Calculated properties

Compound; Space group; Method; Remark; Bulk over shear modulus; Longitudinal sound speed [km/s]; Transverse sound speed [km/s]; Mean sound speed [km/s]; Debye temperature [K]; Minimum lattice thermal conductivity [W/(m K)]
BiSnRh2; Pmc2_1; r²SCAN; metallic, and in good metals electrons carry most of the heat; 2.38; 4.20; 2.18; 2.44; 270; 0.66